Simulation summary

compound & symmetry & functional & remark & relative energy vs. the P3m1 ordering with 13% heteroatomic pairs [meV atom⁻¹] \\
\hline
WSSe & R3m & GAM & doubtful: it includes the strain energy of another functional's geometry & -5.805 \\